Computed values

* GaSiO3 (space group P-31m), electrons: r²SCAN+SOC 900 K Seebeck coefficient when doped to 1e+18 carriers per cubic centimeter -568 uV/K, 900 K Seebeck coefficient when doped to 1e+19 carriers per cubic centimeter -373 uV/K, 900 K Seebeck coefficient when doped to 1e+20 carriers per cubic centimeter -207 uV/K, 900 K Seebeck coefficient when doped to 1e+21 carriers per cubic centimeter -127 uV/K